Calculated properties

Task: estimate the DFT-PBEsol result for Hf<sub>2</sub>Co<sub>3</sub>Ge in P6<sub>3</sub>/mmc, No. 194.
Answer: elastic constant C33 361.4 GPa, elastic constant C44 53.03 GPa, Poisson's ratio (Hill average) 0.309, longitudinal speed of sound in a polycrystal 5.096 km/s, transverse speed of sound in a polycrystal 2.677 km/s and elastic Debye temperature 373.9 K

Q: What does r2SCAN+rVV10 give for a-In<sub>0.57</sub>Ga<sub>0.33</sub>Zn<sub>0.1</sub>O<sub>x</sub> (remark: a learned potential made the glass)?
A: The harmonic heat capacity (500 K) is 0.467 J/(g K) and the harmonic heat capacity (600 K) is 0.481 J/(g K).

Task: estimate the DFT-r2SCAN result for Zr<sub>0.72</sub>Fe<sub>0.28</sub> amorphous alloy (remark: a learned potential made the glass; this method failed its lab check).
Answer: vibrational thermal conductivity at 300 K 0.63 W/(m K)

Task: estimate the r2SCAN with HSE06 band edges result for an O<sub>i</sub> center in beta-TaON in P2<sub>1</sub>/c, No. 14 (in the growth limit that most favours this defect).
Answer: formation energy with Fermi level at valence band top (charge +1) 2.99 eV, formation energy with Fermi level at valence band top (charge -1) 7.79 eV and formation energy with Fermi level at valence band top (charge -2) 8.89 eV

Task: estimate the r2SCAN with HSE06 band edges result for a V<sub>Mo</sub> center in Nb<sub>2</sub>MoO<sub>8</sub> in P1, No. 1 (in the growth limit that most favours this defect).
Answer: formation energy with Fermi level at valence band top (charge -6) 20.78 eV

Q: What does r2SCAN+rVV10 give for Ag<sub>5</sub>Sn in P-62m, No. 189?
A: The density of states within about 0.2 eV of the Fermi level is 0.303 states/eV per atom.

Q: What does r2SCAN+U give for BaLa<sub>2</sub>TiO<sub>5</sub> in Immm, No. 71?
A: The plasma frequency is 0.31 eV, the rms Fermi velocity is 1.49 ×10⁵ m/s, the resistivity times mean free path is 801 ×10⁻¹⁶ Ω m², the lowest plasma frequency is 0.22 eV, the highest plasma frequency is 0.40 eV and the resistivity times mean free path along best axis is 535 ×10⁻¹⁶ Ω m².

Q: What does r2SCAN+U give for LiMgMoCl<sub>6</sub> in P-31c, No. 163?
A: The volume is 22.2 Å³/atom.